DFT results

[r2SCAN] NbTcAl [Amm2]: theoretical band-gap energy = 0.00 eV
[r2SCAN] melilite-type Ba2ZnGe2O7: frequency of the strongest IR mode = 307 1/cm, IR intensity of the most intense mode = 1449 km/mol, total IR intensity = 6190 km/mol, highest infrared-active longitudinal optical mode frequency = 847 1/cm
[r2SCAN] CaNpP2 [R-3m]: ΔE_f = -1.42 eV atom⁻¹
[r2SCAN+U] Cs4Co3F10 [P-1], at 300 K: third-order anharmonic force in classically sampled thermal configurations as a percent of the harmonic force = 28, percent of heat-carrying phonon scattering due to four-phonon processes = 19, percentage of lattice thermal conductivity from wave-like tunnelling = 42
[r2SCAN] Sr2Ge [P63/mmc]: resistivity × MFP, worst axis = 375 ×10⁻¹⁶ Ω m²
[r2SCAN+rVV10] C9H11MnN9O2 [C2/c]: opposite-spin valence band edge below the VBM = 1.24 eV, energy of the other spin channel's band edge above the conduction band minimum = 0.09 eV
[HSE06] ScAgCuCd [F-43m], in the ScAgCuIn lattice: lowest ω_opt(Γ) (< 0 if imaginary) = 92.90 1/cm
[r2SCAN] Mn3Zn5 [Cmmm]: shortest Mn–Zn bond length = 2.65 Å, nearest-neighbour Zn–Zn distance = 2.69 Å
[PBEsol] CrCo2 [Pnma]: lowest ω_opt(Γ) (< 0 if imaginary) = 159.2 1/cm
[r2SCAN] CaPdPt2O6 [Cmmm]: optical dielectric constant = 8.98, lattice contribution to the static dielectric constant = 3.93, index of refraction (n) = 3.00, optical birefringence = 0.219, R (below E_g) = 0.250, electronic polarizability α_e = 20.5 Å³ per formula unit
[HSE06] Ta2Pb [I4/mmm]: elastic-constant Debye temperature T_D = 283.8 K
[PBEsol] TiTa2Ru [I4/mmm]: lowest ω_opt(Γ) (< 0 if imaginary) = 118.7 1/cm, phonon resistivity ρ_ph perpendicular to c at room temperature = 11.83 μΩ-cm, phonon-limited resistivity along the c axis at room temperature = 31.70 μΩ-cm, λ = 0.369, electron mean free path at room temperature = 6.927 nm